First-principles data

| compound | space group | method | result |
|---|---|---|---|
| ilmenite CdTiO3 | R-3 | r2SCAN | unit cell volume (hexagonal axes, Z = 6) 357.5 Å³ |
| WLa2O6 | P212121 | PBEsol | unit cell volume 525.1 Å³; number of formula units Z 4 |
| BiIn2K2Sb | Cm | r²SCAN+rVV10 | unit cell volume (12 atoms) 401.6 Å³ |
| Ni2Pt5CoFe2 | P4mm | PET-OMat-S (machine-learned potential) | unit cell volume (Z = 1) 136.0 Å³; volume per atom 13.60 Å³ |